RuH3 (No. 167)
functional: PBE
unit-cell volume (hexagonal axes, 24 atoms): 155.5 Å³

ordered ZnS0.25Se0.5Te0.25 (No. 25)
functional: HISS
unit-cell volume (8 atoms): 185.9 Å³